First-principles data

With r2SCAN shifted to the HSE06 gap, we obtain for monoclinic Cu2ZnB2O6 [P2_1/c, no. 14] a n∞ of 1.83, an optical dielectric constant of 3.35, a RI at 589 nm of 1.87, a Δn (long-wavelength limit) of 0.244, a birefringence Δn at 589 nm of 0.275 and an Abbe coefficient of 29.
With r2SCAN+rVV10 shifted to the HSE06 gap, we obtain for SbClF3 [Pm] a n∞ of 1.69, an optical dielectric constant of 2.84, a RI at 589 nm of 1.72, a Δn (long-wavelength limit) of 0.170, a birefringence Δn at 589 nm of 0.191 and an Abbe coefficient of 30.
With r2SCAN shifted to the HSE06 gap, we obtain for tetragonal ZnBeS2 [P-4m2, no. 115] a n∞ of 2.27, an optical dielectric constant of 5.14, a RI at 589 nm of 2.34, a Δn (long-wavelength limit) of 0.027, a birefringence Δn at 589 nm of 0.030 and an Abbe coefficient of 26.
With r2SCAN shifted to the HSE06 gap, we obtain for monoclinic Y5CuW8O32 [C2, no. 5] a n∞ of 2.20, an optical dielectric constant of 4.82, a RI at 589 nm of 2.32, a Δn (long-wavelength limit) of 0.097, a birefringence Δn at 589 nm of 0.136 and a photon energy at which the direct absorption coefficient reaches 1 μm⁻¹ of 2.31 eV.
Calculations on Ac2MnIrO8 [P-1] with r2SCAN+U shifted to the HSE06 gap yield a n∞ of 2.66, an optical dielectric constant of 7.06, a RI at 589 nm of 2.94, a Δn (long-wavelength limit) of 0.635, a birefringence Δn at 589 nm of 1.344 and a photon energy at which the direct absorption coefficient reaches 1 μm⁻¹ of 1.12 eV.
With r2SCAN+rVV10 shifted to the HSE06 gap, we obtain for Rb3Sr2NpTe6 [C2/m] a n∞ of 2.77, an optical dielectric constant of 7.69, a RI at 589 nm of 2.25, a Δn (long-wavelength limit) of 0.321, a birefringence Δn at 589 nm of 0.884 and a photon energy at which the direct absorption coefficient reaches 1 μm⁻¹ of 0.85 eV.
Calculations on hexagonal Eu4OBr6 [P6_3mc, no. 186] with r2SCAN+rVV10 shifted to the HSE06 gap yield a n∞ of 1.95, an optical dielectric constant of 3.80, a RI at 589 nm of 2.01, a Δn (long-wavelength limit) of 0.020, a birefringence Δn at 589 nm of 0.027 and an Abbe coefficient of 17.
Calculations on triclinic SrZnCo(PO4)2 [P-1, no. 2] with r2SCAN+U shifted to the HSE06 gap yield a n∞ of 1.70, an optical dielectric constant of 2.90, a RI at 589 nm of 1.72, a Δn (long-wavelength limit) of 0.033, a birefringence Δn at 589 nm of 0.035 and an Abbe coefficient of 64.
Calculations on triclinic Pt2VS6 [P-1, no. 2] with r2SCAN+rVV10 shifted to the HSE06 gap yield a n∞ of 3.58, an optical dielectric constant of 12.8, a RI at 589 nm of 3.98, a Δn (long-wavelength limit) of 1.045, a birefringence Δn at 589 nm of 1.111 and a photon energy at which the direct absorption coefficient reaches 1 μm⁻¹ of 0.98 eV.
Calculations on ZrPN3 [C2/c] with r2SCAN shifted to the HSE06 gap yield a n∞ of 2.46, an optical dielectric constant of 6.06, a RI at 589 nm of 2.56, a Δn (long-wavelength limit) of 0.172, a birefringence Δn at 589 nm of 0.199 and an Abbe coefficient of 20.
With r2SCAN shifted to the HSE06 gap, we obtain for alpha-Mg3As2 a n∞ of 2.68, an optical dielectric constant of 7.17, a RI at 589 nm of 2.97, a photon energy at which the direct absorption coefficient reaches 1 μm⁻¹ of 2.45 eV, a calculated onset energy in excess of the band gap Eg of 0.40 eV and a photon energy at which the direct absorption coefficient reaches 10 μm⁻¹ of 3.39 eV.
Calculations on SrVTeO6 [P-31c] with r2SCAN shifted to the HSE06 gap yield a n∞ of 1.92, an optical dielectric constant of 3.67, a RI at 589 nm of 1.97, a Δn (long-wavelength limit) of 0.132, a birefringence Δn at 589 nm of 0.165 and an Abbe coefficient of 21.
Calculations on tetragonal BaNi2S3 [P4_12_12, no. 92] with r2SCAN shifted to the HSE06 gap yield a n∞ of 2.65, an optical dielectric constant of 7.00, a RI at 589 nm of 2.91, a Δn (long-wavelength limit) of 0.278, a birefringence Δn at 589 nm of 0.414 and a photon energy at which the direct absorption coefficient reaches 1 μm⁻¹ of 2.53 eV.
With r2SCAN+U shifted to the HSE06 gap, we obtain for monoclinic Li2MgVO4 [P2/m, no. 10] a n∞ of 1.99, an optical dielectric constant of 3.97, a RI at 589 nm of 2.05, a Δn (long-wavelength limit) of 0.267, a birefringence Δn at 589 nm of 0.302 and an Abbe coefficient of 25.
With r2SCAN+rVV10 shifted to the HSE06 gap, we obtain for triclinic C14H28N2O8 [P-1, no. 2] a n∞ of 1.58, an optical dielectric constant of 2.51, a RI at 589 nm of 1.60, a Δn (long-wavelength limit) of 0.149, a birefringence Δn at 589 nm of 0.156 and an Abbe coefficient of 70.
Calculations on monoclinic Ba2InF8 [C2/m, no. 12] with r2SCAN shifted to the HSE06 gap yield a n∞ of 1.65, an optical dielectric constant of 2.71, a RI at 589 nm of 2.00, a Δn (long-wavelength limit) of 0.124, a birefringence Δn at 589 nm of 0.647 and a photon energy at which the direct absorption coefficient reaches 1 μm⁻¹ of 1.93 eV.
With r2SCAN shifted to the HSE06 gap, we obtain for orthorhombic CsAgO2 [Cmcm, no. 63] a n∞ of 1.95, an optical dielectric constant of 3.80, a RI at 589 nm of 2.05, a Δn (long-wavelength limit) of 0.572, a birefringence Δn at 589 nm of 0.703 and an Abbe coefficient of 11.
With r2SCAN shifted to the HSE06 gap, we obtain for monoclinic K2Sr2PuO6 [C2/m, no. 12] a n∞ of 1.80, an optical dielectric constant of 3.24, a RI at 589 nm of 1.85, a Δn (long-wavelength limit) of 0.105, a birefringence Δn at 589 nm of 0.129 and a photon energy at which the direct absorption coefficient reaches 1 μm⁻¹ of 2.71 eV.
Calculations on CdSeF6 [R-3] with r2SCAN shifted to the HSE06 gap yield a n∞ of 1.71, an optical dielectric constant of 2.93, a RI at 589 nm of 1.75, a Δn (long-wavelength limit) of 0.016, a birefringence Δn at 589 nm of 0.017 and an Abbe coefficient of 27.
Calculations on monoclinic Ru2Sb3P [Pm, no. 6] with r2SCAN shifted to the HSE06 gap yield a n∞ of 4.51, an optical dielectric constant of 20.3, a RI at 589 nm of 4.78, a Δn (long-wavelength limit) of 0.679, a birefringence Δn at 589 nm of 0.591 and a photon energy at which the direct absorption coefficient reaches 1 μm⁻¹ of 1.00 eV.
With r2SCAN+U shifted to the HSE06 gap, we obtain for rhombohedral ScIn2VO6 [R3, no. 146] a n∞ of 2.06, an optical dielectric constant of 4.23, a RI at 589 nm of 2.11, a Δn (long-wavelength limit) of 0.062, a birefringence Δn at 589 nm of 0.070 and a photon energy at which the direct absorption coefficient reaches 1 μm⁻¹ of 2.89 eV.
With r2SCAN shifted to the HSE06 gap, we obtain for Li4GeS4 [Pnma] a n∞ of 2.06, an optical dielectric constant of 4.25, a RI at 589 nm of 2.13, a Δn (long-wavelength limit) of 0.058, a birefringence Δn at 589 nm of 0.070 and an Abbe coefficient of 22.
With r2SCAN+rVV10 shifted to the HSE06 gap, we obtain for monoclinic TlInP2S7 [C2, no. 5] a n∞ of 2.38, an optical dielectric constant of 5.66, a RI at 589 nm of 2.51, a Δn (long-wavelength limit) of 0.061, a birefringence Δn at 589 nm of 0.083 and an Abbe coefficient of 14.
Calculations on monoclinic K3Cm(PO4)2 [P2_1/m, no. 11] with r2SCAN shifted to the HSE06 gap yield a n∞ of 1.63, an optical dielectric constant of 2.66, a RI at 589 nm of 1.64, a Δn (long-wavelength limit) of 0.010, a birefringence Δn at 589 nm of 0.011 and an Abbe coefficient of 82.